{"compound": "wolframite-type gallium tantalate", "system": "Cl substitutional on O (Cl_O), Wyckoff position 4g (0.23, 0.11, 0.92)", "method": "r²SCAN with HSE06 band edges", "photoluminescence linewidth at 300 K for recombination of a valence-band hole with the defect in charge state 0 [eV]": 0.70}
{"compound": "MgCd4O5", "space_group": "I-4, no. 82", "system": "[001] axis strained uniaxially by -0.75%", "method": "PBEsol", "lowest zone-center optical phonon frequency (negative if imaginary) [1/cm]": 77.28}